Computed values

1. ScGa3 (#194): DFT (r2SCAN) unit cell volume 137.1 Å³, number of formula units Z 2
2. stannous sulfide (#186): DFT (r2SCAN) unit cell volume 137.2 Å³, number of atoms in the cell 4
3. Ru4B3 (#186): DFT (r2SCAN) cell volume V (Z = 10) 744.8 Å³
4. WMo2Cr (#123): DFT (PBEsol) cell volume 57.94 Å³, number of formula units Z 1
5. Ca2Ti2S3O3 (#42): DFT (r2SCAN) cell volume V 640.8 Å³, number of atoms in the cell 40
6. beryllium arsenide (#122): hybrid DFT (HSE06) volume of the unit cell (20 atoms) 292.8 Å³
7. Cr5Cu4Ge4 (#87): DFT (PBE) unit cell volume 358.3 Å³, number of formula units Z 2
8. Ti3CoPd2Ge3 (#38): DFT (PBE) unit cell volume (Z = 2) 273.0 Å³, volume per atom 15.17 Å³
9. CrF2 (P21/c): DFT (r2SCAN) volume of the conventional unit cell 78.18 Å³, number of formula units Z 2
10. V5Ga2C3 (#166): DFT (r2SCAN) cell volume (hexagonal axes, 30 atoms) 336.6 Å³
11. La3PAs2 (#71): DFT (r2SCAN) unit cell volume (Z = 2) 349.5 Å³
12. LiCu2S2 (#115): DFT (r2SCAN) unit cell volume (Z = 1) 84.60 Å³
13. CaHfN2 (#166): hybrid DFT (HSE06) cell volume (hexagonal axes) 156.0 Å³, number of atoms in the cell 12, volume per atom 13.00 Å³
14. Cu2Au4O3 (Amm2): DFT (r2SCAN) volume of the unit cell (Z = 8) 952.6 Å³
15. Zr4PbSiN2 (#10): DFT (PBEsol) unit cell volume (8 atoms) 132.4 Å³, volume per atom 16.55 Å³
16. Ba4CuInBi4 (Amm2): DFT (r2SCAN) unit-cell volume (Z = 6) 2349 Å³
17. AlRuO4 (#65): DFT (r2SCAN) cell volume V (12 atoms) 117.2 Å³, volume per atom 9.770 Å³
18. SrPb (#63): DFT (PBEsol) volume of the unit cell 283.3 Å³, number of atoms in the cell 8
19. PbSnSSe (#123): DFT-LDA cell volume V 101.0 Å³, number of atoms in the cell 4
20. LiZnInF6 (#102): DFT (r2SCAN) cell volume (18 atoms) 214.4 Å³, volume per atom 11.91 Å³
21. NbRe2 (I4/mmm): DFT (r2SCAN) unit cell volume (Z = 2) 94.62 Å³, volume per atom 15.77 Å³
22. La2Mo2C3 (#12): DFT (PBEsol) unit-cell volume (14 atoms) 224.0 Å³
23. Ag3AuSn2 (#164): PET-OMat-S (machine-learned potential) unit-cell volume 123.8 Å³, number of formula units Z 1, volume per atom 20.63 Å³
24. La2Rh5B4 (#69): DFT (r2SCAN) unit cell volume 627.4 Å³, number of atoms in the cell 44, volume per atom 14.26 Å³